Computed values

At the DFT (r2SCAN) level, Ca2 Ge4 Mg1 Zn3 (space group P-4m2) shows a reflectance at 450 nm of 54 %, a reflectance at 550 nm of 46 %, a reflectance at 633 nm of 46 % and a reflectance at 650 nm of 46 %.
According to r²SCAN with HSE06 band edges, In on Zn's site in cubic ZnIn2S4 (space group Fd-3m) (in the growth that favours it most) has a midgap formation energy of -0.64 eV.
According to hybrid DFT (HSE06), a substitutional Cd impurity at the Si site ($\mathrm{Cd_{Si}}$) in hafnium-silicon-oxygen glass (16.7 at.% Hf, 16.7 at.% Si and 66.7 at.% O) (site average) (remark: this method missed its lab check; a learned potential made the glass; only 1 of 6 sites gave a value) has a vertical charge transition level above the VBM, charge 0 to -1 of 5.99 eV and a vertical defect level below E$_c$, charge state 0 to -1 of 0.02 eV.
According to DFT (r2SCAN), Cr1 Cu1 Ga2 Ir4 (space group P4/mmm) has a Cr 3d PDOS at E$_F$ (states/eV/Cr atom) of 0.44, an Ir 5d PDOS at E$_F$ (states/eV/Ir atom) of 0.33, a Cu 3d PDOS at E$_F$ (states/eV/Cu atom) of 0.30, a Ga 4s PDOS at E$_F$ (states/eV/Ga atom) of 0.016 and a Ga 4p PDOS at E$_F$ (states/eV/Ga atom) of 0.068.
At the DFT (r2SCAN) level, Ga1 Ge1 Sr1 (space group P6$_3$/mmc) (remark: without LO-TO splitting) shows a highest Γ-point phonon frequency of 239 cm^-1.
At the DFT (r2SCAN) level, Fe2 Ga1 Mg3 (space group Fd-3m) shows a mean atomic volume of 17.3 A^3/atom.
At the DFT (r2SCAN) level, Al1 Hf1 Sc6 (space group P4/mmm) shows a modulus of the aluminum nuclear quadrupole coupling e²Qq/h of 3.81 MHz and a maximum aluminum nuclear quadrupole resonance (NQR) frequency of 1.14 MHz.
At the DFT (r2SCAN) level, Al3 Ba2 In4 Zn1 (space group P-4m2) shows an avg. Bader charge (Ba) of 1.21 e, an avg. Bader charge (Zn) of -0.21 e, an avg. Bader charge (In) of -0.78 e and an avg. Bader charge (Al) of 0.30 e.
According to DFT (PBEsol), Au2 In6 Pd1 (space group C2/m) (ordered C2/m structure) has a mean atomic volume of 22.4 A^3/atom.
At the DFT (r2SCAN) level, the (100) face of F3 In2 (space group C2/m) (outermost layer In, subsurface F) shows a calculated E$_g$(surface) of 1.28 eV.
According to DFT (r2SCAN), the (221) surface of Au3Hg (space group Pm-3m) has a surface formation energy of 0.66 J/m².
At the DFT (r2SCAN) level, Sc1 Sn1 (space group Cmcm) shows a reflectance at 450 nm of 46 %, a reflectance at 550 nm of 40 %, a reflectance at 633 nm of 45 % and a reflectance at 650 nm of 46 %.